Calculated properties

We ran r²SCAN on tetragonal AlIn2Zr (#123) and found that its resistivity times mean free path along worst axis is 12.7 ×10⁻¹⁶ Ω m².

When orthorhombic Sc3Y5 (#65) is calculated with r²SCAN, the resistivity times mean free path along worst axis is 28.8 ×10⁻¹⁶ Ω m².

We ran r²SCAN on ScV4Mn5 (P4/mmm) and found that its resistivity times mean free path along worst axis is 40.5 ×10⁻¹⁶ Ω m² and its spin polarisation of current is 71 %.

We ran r²SCAN on orthorhombic TiHf2N (#71) and found that its resistivity times mean free path along worst axis is 28.8 ×10⁻¹⁶ Ω m².

When tetragonal MnMo4V5 (#123) is calculated with r²SCAN, the resistivity times mean free path along worst axis is 15.8 ×10⁻¹⁶ Ω m² and the spin polarisation of current is -14 %.

We ran r²SCAN+rVV10 on hexagonal Mo3K2As3 (#187) and found that its resistivity times mean free path along worst axis is 174 ×10⁻¹⁶ Ω m².

When ScZr4Ru5 (P4/mmm) is calculated with r²SCAN, the resistivity times mean free path along worst axis is 23.7 ×10⁻¹⁶ Ω m².